Within PET-OMAD-S (machine-learned potential), Cu4Zn2SnGeSe8 (C2) is found to have a unit cell volume (32 atoms) of 704.1 Å³. La2Ge2S3OCl2 (Pm) was studied in hybrid DFT (HSE06), where its conventional cell volume (Z = 1) equals 291.8 Å³. Rb4HClBr2 (P2/m) was studied in DFT (r2SCAN), where its volume of the conventional unit cell equals 296.5 Å³ and its number of atoms in the cell equals 8. anti-CdI2-type Ag2O was studied in RPBE, where its cell volume (Z = 1) equals 47.01 Å³ and its volume per atom equals 15.67 Å³. Within DFT (r2SCAN), Mg3Al8 (C2/m) is found to have a cell volume (22 atoms) of 385.0 Å³. ZnAsS (Pnma) was studied in DFT (r2SCAN), where its volume of the conventional unit cell equals 271.5 Å³, its number of formula units Z equals 4 and its volume per atom equals 22.62 Å³. Sc4P3Te (P6_3/mmc) was studied in r2SCAN+rVV10, where its unit cell volume (Z = 2) equals 321.3 Å³ and its volume per atom equals 20.08 Å³. Sn2Pb3S2Te3 (Cm) was studied in BEEF-vdW, where its volume of the unit cell equals 652.5 Å³, its number of formula units Z equals 2 and its volume per atom equals 32.63 Å³. Within optB88-vdW, HfRuSi (P-6m2) is found to have a unit-cell volume of 48.71 Å³ and a number of atoms in the cell of 3. In2B3N3P2 (I-4m2) was studied in PET-OMat-S (machine-learned potential), where its unit cell volume equals 269.0 Å³ and its number of formula units Z equals 2. Within DFT-PBE, Cs2PbSnCl6 (P4/mmm) is found to have a unit cell volume (Z = 1) of 368.5 Å³. Zr2ScFe3Pt6 (C2/m) was studied in PET-OMat-S (machine-learned potential), where its volume of the unit cell equals 374.2 Å³ and its number of atoms in the cell equals 24. ordered CdS0.5Se0.5 (P4/mmm) was studied in revPBE, where its volume of the conventional unit cell (4 atoms) equals 90.88 Å³. Within MS0, LiCd2InSe4 (I-42m) is found to have a volume of the conventional unit cell of 442.4 Å³ and a number of atoms in the cell of 16. Within DFT-PBEsol, Ba2GaVO6 (Fm-3m) is found to have a cell volume V of 484.6 Å³ and a number of formula units Z of 4. Within hybrid DFT (HSE06), Ba2PtO4 (Pbam) is found to have a conventional cell volume of 224.2 Å³ and a number of formula units Z of 2. AgHgSbSe2 (P21/m) was studied in DFT-PBEsol, where its unit cell volume equals 273.5 Å³ and its number of atoms in the cell equals 10. Within PET-MAD-S 1.6 (machine-learned potential), ZnGePSb (Pmm2) is found to have a unit cell volume of 96.00 Å³ and a number of atoms in the cell of 4. Within DFT (r2SCAN), Fe3Ni2Si3 (P63/mcm) is found to have a conventional cell volume of 180.0 Å³, a number of formula units Z of 2 and a volume per atom of 11.25 Å³. Within DFT (r2SCAN), Zr2PdCu (P4/mmm) is found to have a cell volume (Z = 1) of 71.63 Å³. Within PET-MAD-S 1.6 (machine-learned potential), AuIn (I41/amd) is found to have a volume of the unit cell (Z = 4) of 159.2 Å³. TaRhCu4 (F-43m) was studied in BLYP, where its unit cell volume equals 324.4 Å³ and its number of formula units Z equals 4. antiperovskite Ca3BiN (Pm-3m) was studied in hybrid DFT (HSE06), where its cell volume V (5 atoms) equals 117.0 Å³. Within PW91, chlorargyrite (AgCl) is found to have a cell volume V of 175.2 Å³ and a number of formula units Z of 4. Within RPBE, Li2TaNbO6 (R3) is found to have a unit cell volume (hexagonal axes) of 337.1 Å³, a number of formula units Z of 3 and a volume per atom of 11.24 Å³. Within DFT (r2SCAN), Ba2AuAlO4 (P4/mmm) is found to have a unit cell volume (8 atoms) of 124.5 Å³. Cu8SiGe (P4/m) was studied in WC, where its unit cell volume equals 118.3 Å³ and its number of formula units Z equals 1. Within DFT-PBEsol, ZrTaHf2N4 (R-3m) is found to have a cell volume V (hexagonal axes, 24 atoms) of 269.2 Å³. HoPO4 (I41/amd) was studied in vdW-DF-cx, where its conventional cell volume (24 atoms) equals 282.5 Å³ and its volume per atom equals 11.77 Å³. Within r2SCAN-L, NbRu2Zn (Fm-3m) is found to have a conventional cell volume (Z = 4) of 235.7 Å³. Within DFT (r2SCAN), BaZrPd2Sb2 (P-3m1) is found to have a conventional cell volume (Z = 1) of 149.7 Å³. Zr2CCl2 (R-3m) was studied in vdW-DF3-opt2, where its cell volume V (hexagonal axes, 15 atoms) equals 271.4 Å³ and its volume per atom equals 18.09 Å³.